Calculated properties

Q: What does hybrid DFT (HSE06) give for the point defect F_O in Ho3LiGe2O8F2 [C2/c, monoclinic] (Wyckoff site 8f, x = 0.23, y = 0.41, z = 0.67) (remark: 4f levels left out)?
A: The transition level above valence band (+1/-1) is 4.39 eV and the transition level below conduction band (+1/-1) is 1.78 eV.

Task: estimate the HSE06 + SOC result for Ru3Zr2Sb2 [R3m, rhombohedral].
Answer: undoped Seebeck coefficient (900 K) 534 μV/K

Q: What does DFT (r2SCAN) give for ZrCrSc2S6 [R3, rhombohedral]?
A: The elastic constant (C15) is -9.6 GPa.

Task: estimate the DFT (r2SCAN) result for NiCu2SiS4 [Fmm2, orthorhombic] (evaluated at temperature T = 300 K).
Answer: lattice thermal conductivity 7.3 W/(m K), isotopically pure lattice thermal conductivity 7.3 W/(m K), lattice thermal conductivity in 100 nm grains 3.4 W/(m K), lattice thermal diffusivity 3.5 mm²/s, isochoric heat capacity 2.09 MJ/(m³ K) and heat capacity weighted anharmonic linewidth percent of frequency 2.1

Q: What does DFT (r2SCAN) give for LaPt2 [P6/mmm]?
A: The mean Bader basin volume (La) is 20.6 Å³ and the mean Bader basin volume (Pt) is 24.2 Å³.

Q: What does r2SCAN with HSE06 band edges give for the point defect Co_Re in ReNa3Rb2O6 [C2/m, monoclinic] (remark: further charges may be stable)?
A: The transition level above valence band (+1/0) is 1.57 eV, the transition level below conduction band (+1/0) is 1.97 eV, the transition level above valence band (0/-2) is 2.64 eV and the transition level below conduction band (0/-2) is 0.90 eV.

Q: What does DFT (r2SCAN) give for BaZnCr2O8 [R-3]?
A: The electron mass (in the ab plane) is 4.3 m_e and the electron mass (along c) is 40 m_e.

Q: What does DFT (r2SCAN) give for Ce3N2Te2 [C2/m, monoclinic]?
A: The field gradient Vzz (N) is -0.76 ×10²¹ V/m², the field gradient's asymmetry (N) is 0.24, the quadrupole coupling size (N) is 0.377 MHz, the highest NQR line (N) is 0.305 MHz, the field gradient Vzz (Te) is 4.81 ×10²¹ V/m² and the field gradient's asymmetry (Te) is 0.25.

Q: What does r2SCAN+U+rVV10 give for CrCd2Rb3Cl9 [C2/m, monoclinic]?
A: The effective density of valence states at 300 K is 2.7e+19 per cm³, the distance to the next valence band of its spin is 1.20 eV and the distance to the valence top of the other spin is 2.36 eV.

Q: What does DFT (r2SCAN) give for ZrGd2O5 [Cmcm, orthorhombic]?
A: The mean on site force constant (Gd) is 260 N/m, the mean on site force constant (Zr) is 337 N/m and the mean on site force constant (O) is 175 N/m.

Task: estimate the hybrid DFT (HSE06) result for Na2TaNbO4 [Pmma].
Answer: calculated least direct gap 2.50 eV

Q: What does DFT (r2SCAN) give for InTiRh2 [I4/mmm, tetragonal]?
A: The volume is 15.5 Å³/atom.

Task: estimate the DFT (r2SCAN) result for CrTa8 [I4/mmm, tetragonal].
Answer: density 15.8 g/cm³

Q: What does r2SCAN+U give for NiBiO4 [I4_1md, tetragonal]?
A: The formation energy is -0.92 eV/atom.

Q: What does PBEsol+DMFT give for MoNbN [P4/nmm, tetragonal]?
A: The largest lasting moment of a d shell in the paramagnet is 0.042 μB, the largest instantaneous moment of a d shell is 1.724 μB and the mass enhancement of the quasiparticles is 1.098.

Task: estimate the DFT (r2SCAN) result for Zn6CuPd3 [P2_1/m, monoclinic].
Answer: mean Bader basin volume (Pd) 17.0 Å³, mean Bader basin volume (Cu) 12.8 Å³ and mean Bader basin volume (Zn) 12.2 Å³

Q: What does r2SCAN+rVV10 give for Cr3Tl2Te6 [C2/m, monoclinic]?
A: The formation energy is -0.41 eV/atom.

Task: estimate the DFT (r2SCAN) result for a (011)-oriented PdNiYLa surface [Amm2, orthorhombic] (terminated by half a plane of Y over La and, on the other side, terminated by half a plane of Y over Pd).
Answer: mean surface energy 1.22 J/m² and mean tensile surface stress averaged over directions 1.4 N/m

Q: What does DFT (r2SCAN) give for Ta2Nb2Pd [Fmmm]?
A: The bulk modulus is 192 GPa.

Q: What does optPBE-vdW give for AlInPSb [P222_1, orthorhombic]?
A: The calculated band gap is 0.21 eV.

Task: estimate the HSE06 + SOC result for holes in RhAsS [Pca2_1, orthorhombic].
Answer: highest power factor over relaxation time (300 K) 27 ×10¹⁰ W/(m K² s), highest power factor over relaxation time (600 K) 61 ×10¹⁰ W/(m K² s) and highest power factor over relaxation time (900 K) 94 ×10¹⁰ W/(m K² s)

Task: estimate the DFT (r2SCAN) result for Mg on Zn's site next to W on In's site in InGaZnO4 [P2/m] (an ordered alloy) (remark: Mg_Zn–W_In(+3) may not be converged).
Answer: transition level above valence band (+3/+2) 1.24 eV

Task: estimate the DFT (r2SCAN) result for AuRhY2 [P4/mmm, tetragonal].
Answer: states at the Fermi level 0.56 per eV per atom

Task: estimate the r2SCAN+U result for Ni2CoP2O8 [P2_1, monoclinic].
Answer: volume 10.9 Å³/atom

Q: What does DFT (r2SCAN) give for InGaAl3N5 [Imm2]?
A: The calculated smallest direct gap is 2.178 eV.

Q: What does DFT (r2SCAN) give for Mo4V2LiN8 [Pbam, orthorhombic]?
A: The calculated band gap is 0.00 eV.

Task: estimate the DFT (PBEsol) result for GaAlZnSe2Te2 [C2, monoclinic] (remark: doubtful).
Answer: electron effective mass 0.17 m_e

Task: estimate the r2SCAN+rVV10 result for Ga3Ir2Ru2Hf [I-42d, tetragonal].
Answer: shear modulus 113 GPa and Young's modulus 293 GPa

Task: estimate the DFT (r2SCAN) result for Zn2SrO3 [Immm, orthorhombic].
Answer: calculated least direct gap 2.53 eV

Task: estimate the r2SCAN+rVV10 with HSE06 band edges result for the point defect K_Ba in MgBa2As2 [Cmc2_1, orthorhombic] (4a site at x = 0, y = 0.2, z = 0.33, growth conditions giving the lowest defect formation energy).
Answer: formation energy with Fermi level at valence band top (charge +1) 1.93 eV, formation energy with Fermi level at valence band top (charge 0) 1.28 eV and formation energy with Fermi level at valence band top (charge -1) 1.31 eV

Task: estimate the DFT (r2SCAN) result for Ga2Pt2MgCa [P-3m1, trigonal].
Answer: plasma frequency 6.30 eV, rms Fermi velocity 8.49 ×10⁵ m/s, resistivity times mean free path 11.2 ×10⁻¹⁶ Ω m², lowest plasma frequency 4.17 eV, highest plasma frequency 7.13 eV and resistivity times mean free path along best axis 9.10 ×10⁻¹⁶ Ω m²

Q: What does r2SCAN+rVV10 give for the InP (110) [F-43m]/CdSe (110) [F-43m] interface?
A: The work of separation is 1.25 J/m², the shortest distance across is 2.53 Å and the interface dipole is -0.115 eV.